First-principles data

r2SCAN predicts that Pd7Se4 [P21212] has a filled d-band upper edge position of -1.08 eV.